Simulation summary

| Compound | Space group | Functional | Energy gain upon hole self-trapping [eV] | Energy of the self-trapped hole level above the valence band maximum [eV] |
|---|---|---|---|---|
| SrO | P63/mmc | r2SCAN | 0.26 | 1.13 |